DFT results

At the MACE-MPA-0+D3(BJ) (machine-learned potential) level, Mg4SSe2Te (Pmm2) shows a V/N of 27 Å^3/atom.